Computed values

According to PBEsol, harmonic, cubic calcium lead fluoride CaPb3F8 [Pm-3m, cubic] has a harmonic ZPVE at the GGA-PBEsol level of 32.3 meV per atom, a vibrational entropy at 298 K (PBEsol) of 406 J/(mol K) and an isochoric heat capacity at T = 298 K from harmonic lattice dynamics (DFT-PBEsol) of 280 J/(mol K).